First-principles data

RuFe15P64 (C2, No. 5)
functional: r²SCAN
computed energy band gap: 1.1 eV

Ga7ZnSr2 (P-4m2, No. 115)
functional: r²SCAN
real permittivity ε′ at 633 nm: 4.5
absorptive part ε_2 of the complex permittivity for 633 nm light: 32

cubic LaMg(110) on a cubic ErAuSn(110) substrate
functional: r²SCAN+rVV10
remark: this method failed a lab check: work of separation
work per unit area to separate the interface into two free surfaces: 2.06 J/m²

MoWS4 (Cmm2, No. 35), 2D form, 1 layer
functional: r²SCAN+D3(BJ)
energy of cleavage: 0.4 J/m²

Au2Pt3 (P-3m1, No. 164)
functional: EAM (force field)
cell volume per atom: 16 Å³ per atom

OsCuCsBr6 (P312, No. 149)
functional: r²SCAN+rVV10
d_NN(Os–Br): 2.49 Å
d_NN(Cu–Br): 2.59 Å
d_NN(Cs–Br): 3.55 Å

Al2Ir2Fe2TiZr (P-4m2, No. 115)
functional: r²SCAN
K/G: 1.67
v_l: 6.17 km/s
shear sound velocity: 3.56 km/s
Debye sound velocity v_D: 3.95 km/s
Debye characteristic temperature: 489 K
κ_min: 1.3 W/m-K

Fe2PbP4O14 (P-1, No. 2), neutral O vacancy (site 5 of 7), 42-atom cell, from the pure elements
functional: r²SCAN
remark: not the ground state
formation enthalpy: 4.4 eV

AgLi2SbS4 (I-4, No. 82)
functional: r²SCAN
in-plane (ab) hole effective mass: 1.4 m0
effective hole mass along the crystallographic c axis: 2.7 m0

KNaCdTe2 (Cmc21)
functional: HSE
computed minimum vertical gap between the valence and conduction bands: 2.11 eV

Be2Co (Cmcm, No. 63)
functional: r²SCAN
CIELAB lightness L*: 77
CIELAB a*: 0.00
b*: 1
C* value in CIELAB color space: 1

C4H6HgN8 (I41/a, No. 88)
functional: r²SCAN+rVV10
d_NN(C–H): 1.09 Å
closest N–N contact distance: 1.29 Å
d_NN(C–N): 1.33 Å
d_NN(Hg–N): 2.23 Å

4H-silicon carbide (P63mc, No. 186), vanadium on the Si site, site 2a at 0 0 0
functional: r²SCAN with HSE06 band edges
emission bandwidth at 300 K for electron capture by a center of charge +1: 0.44 eV

CdNaSbS3 (C2/c, No. 15)
functional: r²SCAN
frequency of the strongest IR mode: 284 cm⁻¹
IR intensity of the most intense mode: 383 km/mol
total IR intensity: 2192 km/mol
highest polar LO phonon frequency: 342 cm⁻¹

In3Ag4MgCa2 (P-4m2, No. 115)
functional: PET-MAD-S 1.6 (machine-learned potential)
cell volume per atom: 24 Å³ per atom

(11-20)-oriented strontium stannate surface (R-3c, No. 167), 8.6 Å film
functional: GGA-PBEsol
surface electron affinity: 4.8 eV